r2SCAN meta-GGA gives BaNiAl4 (space group Cmcm, #63) an average volume per atom of 20.2 Å³/atom.
HISS predicts that MgInZr8Au2 (space group I4/mmm, #139) has an average volume per atom of 22.0 Å³/atom.